DFT results

r²SCAN+rVV10, harmonic gives ZrTe (zirconium monotelluride) (space group P$\bar{6}$m2) (element: Te) a ratio of the frequencies just above and just below the lowest phonon gap in r2SCAN (1 for a gapless spectrum) of 1, a r2SCAN-calculated energy of zero-point motion of 28.8 meV/atom, a vibrational contribution to the entropy at 298 K using the r²SCAN functional of 68.4 J/(mol K), a tellurium phonon band centre ω$_{av}$ (r2SCAN) of 141 cm-1, a r²SCAN average force constant of tellurium of 165 N/m and a single-axis r.m.s. atomic displacement √⟨u²⟩ of Te at T = 0 K (r2SCAN meta-GGA) of 0.0326 angstrom.